Simulation summary

According to DFT (PBEsol), Zn4Al (space group Cmmm) has a volume per atom of 16.0 Å3/atom. According to DFT (r2SCAN), Sr6N3H2Cl (space group P-3m1) has a splitting of the top two valence bands of 0.00 eV. According to r²SCAN+rVV10, Pnma LaScO3(100) on Im-3m Mo(110) (remark: this method missed its lab check) has an out-of-plane high-frequency dielectric constant of the film of 4.65. At the DFT (r2SCAN) level, ordered Hg$_{0.25}$Zn$_{0.75}$S (space group P3m1, No. 156) (-1% biaxial strain in the (0001) plane) (remark: without LO-TO splitting) shows a highest phonon wavenumber at q = 0 (without LO–TO splitting) of 344 cm^-1. According to DFT (r2SCAN), the (111) surface of CaCTeO5 (space group Pbca) (ending in O over 3 O, from the bulk band edges) has a surface electron affinity of 2.11 eV. According to DFT (r2SCAN), Ag2Sc2US6 (space group C2/m) has an Ag 4d orbital occupancy per atom of 9.8, a band center ε_4d − E$_{VBM}$ of occupied Ag states of -3.99 eV, a Sc 3d orbital occupancy per atom of 1.6, a U 6d orbital occupancy per atom of 2.4, a U 5f orbital occupancy per atom of 2.9 and a band center ε_5f − E$_{VBM}$ of occupied U states of -0.69 eV. At the DFT (r2SCAN) level, the XPS Al 2p signal of Ti$_{2}$AlN (space group P6$_{3}$/mmc, No. 194) (reference: aluminium, in space group 225) shows a binding energy relative to the Fermi level of 71.98 eV, a chemical shift of the core level of -0.72 eV, an initial-state BE shift of -0.94 eV and a final-state contribution to the core-level shift of 0.22 eV. According to DFT (r2SCAN), NiPt$_{5}$P (space group P4/mmm, No. 123) has a spin-orbit-corrected cohesive energy E$_{coh}$ of 5.03 eV per atom. According to r²SCAN with HSE06 band edges, O vacancy in BaTa2O6 (space group P-31m) has a no-phonon line energy for hole trapping by the defect in charge state +1 of 3.67 eV, an E$_{rel}$ (h⁺ capture at q = +1) of 1.72 eV, a mean phonon energy ħω for hole capture at q = +1 of 45 meV, a Huang–Rhys factor (lower bound) for hole capture in the +1 charge state of 37.8, a classical nonradiative hole-trapping barrier (defect charge +1 before capture) of 0.56 eV and an emission maximum assuming radiative hole capture by a center of charge +1 of 1.96 eV. According to DFT (PBEsol), Ru2Al3 (space group I4/mmm) (-1.5% biaxial strain in the (110) plane) (remark: without LO-TO splitting) has a highest phonon wavenumber at q = 0 (without LO–TO splitting) of 430 cm^-1. At the SevenNet-l3i5 (machine-learned potential) level, Sr2CN2F2 (space group P-3m1) (+1% uniaxial strain along [1-100], other dimensions held) shows a lowest ω$_{opt}$(Γ) (< 0 if imaginary) of 72.22 cm^-1. At the DFT (PBEsol) level, CsRhS$_{2}$ (space group R-3m, No. 166) shows a m$_{h}$* (harmonic average over directions) of 0.957 m_0. According to DFT (r2SCAN), LaAg2Zn4 (space group I4/mmm) has a Fermi-level DOS projected onto La 5d orbitals (per eV per La atom) of 0.65, a Fermi-level DOS projected onto La 4f orbitals (per eV per La atom) of 0.12, a Fermi-level DOS projected onto Ag 4d orbitals (per eV per Ag atom) of 0.041 and a Fermi-level DOS projected onto Zn 3d orbitals (per eV per Zn atom) of 0.005. According to DFT (r2SCAN), YIr2In (space group P63/mmc) (+4.5% uniaxial strain along [1-100], other dimensions held) has a total energy per atom referenced to zero strain of 23.57 meV atom⁻¹ and a uniaxial stress (tension positive) of 8.188 GPa. According to r²SCAN+rVV10, C$_{23}$H$_{19}$N$_{3}$S$_{2}$ (space group C2, No. 5) has an electron effective mass of 3.20 m_0. At the r²SCAN+rVV10 with HSE06 band edges level, a P substitutional on S (P$_{S}$) in AuAsS (space group Pca2$_{1}$, No. 29) (in the growth that favours it most) shows a defect formation energy ΔH$_{D}$,q (q = 0, E$_{F}$ = E$_{V}$) of 0.94 eV and a defect formation energy ΔH$_{D}$,q (q = -1, E$_{F}$ = E$_{V}$) of 1.09 eV. At the MS2 level, cubic potassium niobate shows a bulk modulus of 192 GPa. Measurements on KNbO3 (orthorhombic, Amm2) find a bulk modulus of 143 GPa (300 K, isothermal, Murnaghan fit to 12 GPa, high-pressure X-ray diffraction). According to r²SCAN+rVV10, Cs$_{2}$CaInSb$_{2}$ (space group Ibam, No. 72) has an intensity reflection coefficient at 450 nm of 35 %, an intensity reflection coefficient at 550 nm of 31 %, an intensity reflection coefficient at 633 nm of 33 % and an intensity reflection coefficient at 650 nm of 32 %. At the r²SCAN+U level, Ti$_{3}$GeO$_{7}$ (space group P2$_{1}$/m, No. 11) shows an EFG tensor eigenvalue V$_{zz}$ for Ge of -25.6 ×10²¹ V/m², a η$_{Q}$(Ge) of 0.10, a modulus of the germanium nuclear quadrupole coupling e²Qq/h of 121 MHz and a highest nuclear quadrupole resonance frequency of germanium of 20.2 MHz. According to HSE06 with spin–orbit coupling, holes in the valence band of Sr$_{6}$GaN$_{5}$ (space group P6$_{3}$/mcm, No. 193) has a Seebeck coefficient α for a doping density of 1e+18/cm³ at 900 K of 386 uV/K, a Seebeck coefficient α for a doping density of 1e+19/cm³ at 900 K of 593 uV/K, a Seebeck coefficient α for a doping density of 1e+20/cm³ at 900 K of 401 uV/K and a Seebeck coefficient α for a doping density of 1e+21/cm³ at 900 K of 212 uV/K. According to DFT (r2SCAN), Ca$_{2}$Mg$_{3}$Zn$_{3}$Ge$_{3}$ (space group P-62m, No. 189) has an average Bader charge of Ca of 1.40 e, an average Bader charge of Mg of 1.53 e, an average Bader charge of Zn of -0.57 e and an average Bader charge of Ge of -1.89 e. According to DFT (r2SCAN), Ta$_{5}$B$_{6}$ (space group Cmmm, No. 65) has a thermal pressure coefficient along the a axis at 300 K of 4.2 MPa/K, a thermal pressure slope ∂P$_{th}$/∂T along b at 300 K of 4.9 MPa/K and a thermal pressure coefficient along the c axis at 300 K of 4.7 MPa/K. At the r²SCAN's bands fitted to HSE06's (with spin-orbit coupling) level, RbCu$_{3}$Se$_{2}$ (space group P-3m1, No. 164) shows an E$_{g}$ of the adopted band structure in HSE06 with spin-orbit interaction of 2.60 eV. According to hybrid DFT (HSE06), a (01-12) slab of lithium bifluoride (LiHF$_{2}$) (space group R-3m, No. 166) (top layer F, then LiH, from the bulk band edges) has a VBM depth below vacuum of 10.52 eV. According to r²SCAN+rVV10 with HSE06 band edges, Cmcm MgTi2O5(110) on Pnma YScO3(110) has a valence band lineup (film measured from the substrate) of -0.557 eV and a conduction band lineup (film measured from the substrate) of -2.41 eV. According to DFT (r2SCAN), a (11-2) slab of TiZn$_{16}$Ge$_{15}$As$_{8}$P$_{24}$ (space group P1, No. 1) has a surface energy of 0.89 J m-2. At the DFT (r2SCAN) level, YIrSi$_{2}$ (space group Cmcm, No. 63) shows a L* value of 78, a colour parameter a* of -3, a CIE 1976 b* coordinate of 11 and a C* value in CIELAB color space of 11. According to DFT (PBEsol), ScIn3S6 (space group R3) (remark: doubtful: two programs disagree under PBEsol) has an electron effective mass of 0.18 m_0. According to DD-RSH-CAM, a Sb substitutional on Te (Sb$_{Te}$) in PtTeSe$_{4}$ (space group C2/m, No. 12) has a (+1/0) thermodynamic transition level above the valence band edge of 0.20 eV, a (+1/0) thermodynamic transition level below the conduction band edge of 0.12 eV, a (0/−1) thermodynamic transition level above the valence band edge of 0.31 eV and a (0/−1) thermodynamic transition level below the conduction band edge of 0.01 eV. According to DFT (r2SCAN), HfZr3Nb (space group P-1) has a Hf 5d orbital occupancy per atom of 3.0, an occupied Hf 5d band center relative to the Fermi level of -1.49 eV, a Zr 4d orbital occupancy per atom of 3.1, an occupied Zr 4d band center relative to the Fermi level of -1.48 eV, a Nb 4d orbital occupancy per atom of 4.3 and an occupied Nb 4d band center relative to the Fermi level of -1.54 eV. According to r²SCAN+rVV10, C$_{15}$H$_{22}$AlNO (space group P-1, No. 2) has a ratio of bulk to shear moduli (K/G) of 2.54, a P-wave velocity V$_{P}$ of 3.71 km/s, a transverse wave speed c$_{T}$ of 1.88 km/s, an average elastic wave velocity v$_{m}$ of 2.11 km/s, a T$_{D}$ of 304 K and a κ$_{ph}$,min of 0.97 W/(m·K). At the r²SCAN+rVV10 level, ZrIr$_{3}$(111) grown on SiC$_{2}$N$_{4}$(111) shows a d$_{min}$ (film–substrate) of 2.16 angstrom.